Calculated properties

crystal & symmetry & functional & remark & result \\
\hline
CdPb2O2Cl2 & C2/m & r2SCAN+rVV10 & - & volume of the conventional unit cell (14 atoms) 300.7 Å³ \\
β-Co & - & PBE & doubtful & volume of the conventional unit cell 41.14 Å³; number of atoms in the cell 4 \\
Ba3PdO4 & R-3c & PET-OMat-S (machine-learned potential) & - & volume of the conventional unit cell (hexagonal axes) 951.4 Å³; number of atoms in the cell 48 \\
monoclinic LaTa$_3$O$_9$ & #12 & PBEsol & - & volume of the conventional unit cell 730.3 Å³; number of atoms in the cell 52 \\